12R-Ba4ZrRu3O12 by r2SCAN → magnetic moment per formula unit 0.00 μB
MgAuIn (space group Pnma) by r2SCAN → magnetic moment 0.00 μB/formula unit
Cs2Cu2SnSe4 (space group Ibam) by HSE06 → magnetic moment per formula unit 0.00 μB
FePbTeO6 (space group P312) by mBEEF (remark: another spin order may be lower) → magnetic moment 2.00 μB per formula unit
CaSm2CF4 (space group R-3m) by r2SCAN (remark: 4f moments left out) → total spin moment 0.00 μB/formula unit
α-Dy2S3 by r2SCAN (remark: 4f moments left out) → M_tot 0.00 μB per formula unit
Co3Rh2 (space group C2/m) by r2SCAN → total spin moment per formula unit 7.86 μB
NiGa2S4 (space group P-3m1) by r2SCAN (remark: not the ground state) → net magnetic moment 2.00 μB/formula unit
AlHfBO5 (space group C2/m) by r2SCAN → net magnetic moment 0.00 μB per formula unit
Fe5Ge2Si (space group Pbam) by PBE (remark: another spin order may be lower) → total spin moment per formula unit 5.13 μB
CrSn6Ge6Te13 (space group R3) by r2SCAN → total spin moment 4.00 μB per formula unit
AlSiCN (space group P3m1) by r2SCAN+U → net magnetic moment 0.00 μB per formula unit
Bi4Fe2O9 (space group C2) by r2SCAN+rVV10 → net magnetic moment 0.00 μB per formula unit
SnMoO4 (space group I41/a) by r2SCAN → total magnetic moment per formula unit 0.00 μB
Na5SrGeSb5(PO4)12 (space group P2/m) by r2SCAN → magnetic moment per formula unit 0.00 μB
Mg11Ni2Mn7Ge10O40 (space group R-3m) by r2SCANh (remark: the magnetic order is undecided) → total magnetic moment 9.00 μB/formula unit